[HSE06 hybrid DFT] KGeB3 [R-3m], temperature: 300: lattice thermal conductivity along c at 300 K by the Boltzmann equation in HSE06 = 16.12 W/(m K)
[r2SCAN meta-GGA] Sr2Cr3As2O2 [I4/mmm]: states at the Fermi level = 0.37 per eV per atom